DFT results

GGA-PBEsol gives monoclinic As1 Cu1 Li1 Rb1 [P2$_{1}$/m] a unit cell volume of 200.9 Å³, a number of formula units Z of 2 and a volume per atom of 25.11 Å³.
optB88-vdW gives trigonal Ba3 I8 Sn1 [P3m1] a unit cell volume (Z = 1) of 574.5 Å³ and a volume per atom of 47.88 Å³.
PET-MAD-S 1.6+D3(BJ) (machine-learned potential) gives cubic Cl6 Cs1 Rb1 Sn1 [F$\bar{4}$3m] a unit-cell volume of 1055 Å³ and a number of atoms in the cell of 36.
r2SCAN+rVV10 gives tetragonal Mg1 Sb2 Sn1 [I$\bar{4}$2d] a unit-cell volume of 549.0 Å³ and a number of formula units Z of 4.
SevenNet-0 (machine-learned potential) gives rhombohedral Lu1 O6 Y3 [R3] a cell volume (hexagonal axes) of 438.4 Å³, a number of formula units Z of 3 and a volume per atom of 14.61 Å³.
PET-OMat-S (machine-learned potential) predicts that Ir3Co [I4/mmm] has a unit-cell volume (8 atoms) of 109.0 Å³.
MS0 gives monoclinic Br3 Ca1 I1 K2 [Cm] a unit-cell volume of 502.5 Å³, a number of atoms in the cell of 14 and a volume per atom of 35.89 Å³.
PET-OMat-S (machine-learned potential) gives trigonal Al1 Bi5 Ga5 P1 [P3m1] a unit cell volume (12 atoms) of 378.2 Å³.
GGA-PBEsol gives monoclinic Cd1 Pb4 S3 Te2 [C2/m] a unit-cell volume of 543.8 Å³ and a number of formula units Z of 2.
r2SCAN+rVV10 gives Cd3MnTe4 [Pnma] a unit cell volume of 1083 Å³, a number of atoms in the cell of 32 and a volume per atom of 33.83 Å³.
r2SCAN+rVV10 predicts that triclinic H3 Na1 O8 S2 [P1] has a unit cell volume of 164.2 Å³ and a number of atoms in the cell of 14.
GGA-PBE gives monoclinic O4 Se1 Zn1 [P2/c] a cell volume V (Z = 2) of 127.1 Å³ and a volume per atom of 10.59 Å³.
MACE-MPA-0 (machine-learned potential) gives monoclinic Hg1 In2 Mg2 Sn1 [Pm] a volume of the unit cell of 295.3 Å³ and a number of atoms in the cell of 12.
PET-OMAD-S+D3(BJ) (machine-learned potential) predicts that BiSb3Se2Te4 [Pm] has a cell volume (Z = 1) of 284.7 Å³.
r2SCANh gives monoclinic Bi11 O38 Sb1 Sr8 [P2] a unit cell volume (58 atoms) of 901.9 Å³.
r2SCAN+rVV10 predicts that monoclinic S5 Sn2 Tl2 [C2/c] has a cell volume of 935.6 Å³ and a number of atoms in the cell of 36.
rev-vdW-DF2 predicts that rhombohedral O6 Pb3 Sn1 [R3] has a unit cell volume (hexagonal axes) of 498.0 Å³ and a number of atoms in the cell of 30.
HSE06 gives monoclinic Br2 Cl2 I2 Rb2 Te1 [C2/m] a volume of the conventional unit cell (Z = 2) of 708.1 Å³.
r²SCAN gives monoclinic Bi1 Ga2 In6 [C2/m] a unit-cell volume of 466.0 Å³, a number of atoms in the cell of 18 and a volume per atom of 25.89 Å³.
r²SCAN gives monoclinic Be1 Cs1 H4 Li1 [P2$_{1}$/m] a unit cell volume of 214.8 Å³ and a number of atoms in the cell of 14.
MS0 predicts that tetragonal Ge1 Li2 Pb1 S4 [I$\bar{4}$2m] has a unit cell volume of 332.1 Å³ and a number of atoms in the cell of 16.
r²SCAN gives hexagonal Ag3 Au2 Sr1 [P6/mmm] a unit cell volume (6 atoms) of 128.8 Å³.
r²SCAN gives AcMgPTe [P21/c] a volume of the unit cell of 470.2 Å³ and a number of formula units Z of 4.
r²SCAN predicts that CsNaH4N2 [Pm] has a unit cell volume of 131.5 Å³ and a number of formula units Z of 1.